Task: estimate the r²SCAN+rVV10 result for AuAsS (Pca21) (at 600 K).
Answer: lattice thermal conductivity κL in the a direction 0.89 W/(m K), b-axis lattice thermal conductivity 9.0 W/(m K) and lattice thermal conductivity κl in the c direction 7.4 W/(m K)

Q: What does r²SCAN give for AlGdO3 perovskite (Pnma, orthorhombic) (T/K = 300)?
A: The lattice thermal conductivity κL in the a direction is 8.7 W/(m K), the b-axis lattice thermal conductivity is 9.9 W/(m K) and the lattice thermal conductivity κl in the c direction is 11 W/(m K).

Q: What does r²SCAN+rVV10 give for BiSeI (Pnma) (at 600 K)?
A: The lattice thermal conductivity is 0.50 W/(m K), the isotopically pure lattice thermal conductivity is 0.50 W/(m K), the lattice thermal conductivity including grain-boundary scattering (100 nm grains) is 0.45 W/(m K), the lattice thermal diffusivity αL is 0.40 mm²/s, the constant-volume heat capacity is 1.25 MJ/(m³ K) and the heat-capacity-weighted anharmonic linewidth (% of frequency) is 5.8.

Task: estimate the r²SCAN result for Dy(SeO3)Cl (Pnma) (at 600 K).
Answer: lattice thermal conductivity κL in the a direction 0.64 W/(m K), b-axis lattice thermal conductivity 1.8 W/(m K) and lattice thermal conductivity κl in the c direction 1.1 W/(m K)